| Compound | Space group | System | Method | Remark | Maximum PF/τ at room temperature [×10¹⁰ W/(m K² s)] | Maximum PF/τ at 600 K [×10¹⁰ W/(m K² s)] | Maximum PF/τ at 900 K [×10¹⁰ W/(m K² s)] |
|---|---|---|---|---|---|---|---|
| LiGaSi2O6 | C2/c, monoclinic | n-type conduction | HSE06 + spin-orbit coupling | - | 2.8 | 7.7 | 14 |
| LiBiO2 | Ibam | holes | HSE06 + spin-orbit coupling | - | 13 | 21 | 27 |
| Ga7AlSb8 | F-43m, cubic | holes in the valence band | HSE06 + spin-orbit coupling | - | 4.3 | 16 | 32 |
| InGa3O6 | Cm, monoclinic | n-type conduction | r2SCAN + spin-orbit coupling | - | 2.1 | 5.7 | 10 |
| Ca(OH)2 | P-3m1 | holes | r2SCAN + spin-orbit coupling | - | 20 | 50 | 69 |
| KTlO | C2/m, monoclinic | holes in the valence band | HSE06 + spin-orbit coupling | - | 11 | 26 | 39 |
| MgZnSeS | R3m | holes | r2SCAN + spin-orbit coupling | - | 5.7 | 19 | 36 |
| SrAl2O4 | Ama2 | holes | HSE06 + spin-orbit coupling | - | 15 | 23 | 25 |
| calcite-type GaBO3 | - | n-type conduction | r2SCAN + spin-orbit coupling | - | 3.8 | 11 | 19 |
| Sr3CaS4 | Cmmm, orthorhombic | holes in the valence band | r2SCAN + spin-orbit coupling | - | 11 | 34 | 56 |
| TaP | I4_1md, tetragonal | n-type conduction | r2SCAN + spin-orbit coupling | The undoped crystal's own electrons and holes change the coefficient by 10 μV/K or more up to 10²⁰ per cm³ at 300 K, up to 10²⁰ at 600 K and up to 10²¹ at 900 K, and the second set's often at heavier doping and lower temperature too. Those values hang on the overlap, and on giving electrons and holes the same relaxation time. r2SCAN can close a real gap. HSE06 gives these bands no gap | 30 | 78 | 100 |
| Y2O2(CN2) | P-3m1, trigonal | n-type conduction | r2SCAN + spin-orbit coupling | - | 7.2 | 21 | 36 |